Computed values

Ga4B6O15 (space group R3) / r2SCAN meta-GGA (remark: signs depend on the cell's orientation) / ionic contribution to the Pockels coefficient r33 -0.31 pm/V / ionic contribution to the Pockels coefficient r13 0.19 pm/V / ionic contribution to the Pockels coefficient r51 0.21 pm/V / ionic contribution to the Pockels coefficient r22 -0.26 pm/V / ionic contribution to the Pockels coefficient r11 -0.02 pm/V / ionic contribution to the Pockels coefficient r41 0.01 pm/V
Pb2Cd2S3Te (space group Cm), (010) surface, 6.1 Å film / HSEsol+SOC / surface electron affinity (EA) 3.38 eV
Fe8Pt6CoPd (space group P-1), external pressure of 5 GPa / DFT (PBEsol) / net spin moment 1.62 μB per atom
RhZn2Al6 (space group P-62m) / r2SCAN+rVV10 / average volume per atom 15.1 Å^3/atom
RhSbS3 (space group Pnma) / r2SCAN meta-GGA / incompressibility 54 GPa
C8H9BF5NS (space group P-1) / r2SCAN+rVV10 / EFG tensor eigenvalue V_zz for B -1.90 ×10²¹ V/m² / quadrupole asymmetry parameter for boron 0.66 / modulus of the boron nuclear quadrupole coupling e²Qq/h 1.86 MHz / position of the highest-frequency peak in the boron NQR spectrum 0.995 MHz / EFG tensor eigenvalue V_zz for N -4.16 ×10²¹ V/m² / quadrupole asymmetry parameter for nitrogen 0.35
Ca3Ir2Cu2Si4 (space group Immm) / r2SCAN meta-GGA / elastic tensor component C44 53.4 GPa / elastic tensor component C55 65.7 GPa / elastic tensor component C66 80.0 GPa
chalcopyrite ZnGeAs2, Ta(Ge) defect, substituted fraction x = 1/8 / HSE06 hybrid DFT / computed highest occupied to lowest unoccupied eigenvalue gap 0.631 eV / net spin magnetic moment per cell 1 Bohr magnetons / maximum atom-resolved spin moment 0.606 Bohr magnetons
Li6ReO6 (space group P-1) / r2SCAN meta-GGA / electron DOS effective mass 3.0 m_e / effective density of states for electrons at T = 300 K 1.3e+20 cm^-3 / E(next same-spin CB) − E(lowest CB) 0.14 eV / energy separation to the opposite-spin conduction band minimum 0.35 eV / hole effective mass m_p* 3.8 m_e / hole density-of-states effective mass 3.2 m_e
BeO(10-10) [P6_3mc]/Rb2CaH4(001) [I4/mmm] interface / r2SCAN+rVV10 / work of separation 0.69 J m-2 / shortest nearest-neighbor distance across the interface 1.75 angstrom / interface dipole potential step ΔV 2.71 eV
Ag2SiTe3 (space group Cc) / r2SCAN with spin–orbit coupling (remark: The undoped crystal's own electrons and holes change the coefficient by 10 μV/K or more up to 10¹⁸ per cm³ at 600 K and up to 10¹⁹ at 900 K, and the second set's often at heavier doping and lower temperature too. Those values hang on the gap, and on giving electrons and holes the same relaxation time. r2SCAN usually makes a gap too narrow. HSE06 gives these bands a gap of 0.94 eV) / undoped thermopower at 300 K with ∇T along the direction of best electrical conduction -346 μV K⁻¹ / undoped thermopower at 600 K with ∇T along the direction of best electrical conduction -193 μV K⁻¹ / undoped thermopower at 900 K with ∇T along the direction of best electrical conduction -107 μV K⁻¹ / intrinsic S at T = 300 K along the principal axis with the second-largest σ -678 μV K⁻¹ / intrinsic S at T = 600 K along the principal axis with the second-largest σ -378 μV K⁻¹ / intrinsic S at T = 900 K along the principal axis with the second-largest σ -209 μV K⁻¹
Pb6SSe5 (space group C2/m), +0.5% biaxial strain in the (100) plane / PET-OMat-S (machine-learned potential) (remark: without LO-TO splitting) / highest phonon wavenumber at q = 0 (without LO–TO splitting) 158 1/cm
MgSb2S4 (space group C2/m) / HSE06 hybrid DFT / optical dielectric constant 6.31 / refractive index 2.51 / double refraction 0.641 / below-gap reflectance 0.185 / electronic polarisability 27.6 Å³ per formula unit
RbRhSe2 (space group R-3m) / PET-OMat-S (machine-learned potential) / frequency of the lowest Γ-point optical mode (negative values denote imaginary frequencies) 65.93 1/cm / mean κ_lat (T = 300 K) 3.580 W m-1 K-1 / phonon thermal conductivity perpendicular to the c-axis at 300 K 4.561 W m-1 K-1 / κ_L along the c axis at 300 K 1.619 W m-1 K-1 / directionally averaged lattice thermal conductivity at 300 K without isotope scattering 3.625 W m-1 K-1
ScZrBi (space group P4/nmm) / PBEsol with spin–orbit coupling / square root of the mean-square Fermi velocity 0.33 ×10⁶ m/s / ω_log 12 meV / ħω̄_2 16 meV / electron-phonon coupling constant λ times mean square phonon energy 120 meV² / energy below which phonons contribute 50% of the EPC constant λ 13 meV / maximum phonon energy 29 meV
Ca3Ni2Zn4 (space group C2/m) / r2SCAN meta-GGA / ε_2 at 3 eV excluding the intraband (Drude) term 7.3 / ε_2 at 5 eV excluding the intraband (Drude) term 3.8